{"compound": "Ag₂CdSiS₄", "space_group": "#31", "system": "substitutional N impurity at the S site (NS), site at 0 0.39 0.87, multiplicity 2, Wyckoff letter a", "method": "r2SCAN with HSE06 band edges", "N_unpaired (q = 0)": 1, "N_unpaired (q = -1)": 0.00}
{"compound": "Al2Te5", "space_group": "C2/m", "method": "r2SCAN+rVV10 shifted to the HSE06 gap", "principal refractive index at 589 nm (56° from a)": 2.91, "589 nm refractive index for polarization 20° off the c-axis": 4.61, "refractive index n along [010] at λ = 589 nm": 6.63}
{"compound": "CaRhBi₂", "space_group": "#129", "method": "r2SCAN+rVV10", "mean atomic volume [A^3/atom]": 25.3}
{"compound": "Zr3Ir2NiZnAl2", "space_group": "Amm2", "method": "DFT-r2SCAN", "mean density of states in a window of roughly ±0.2 eV centred on E_F [states/eV per atom]": 0.568}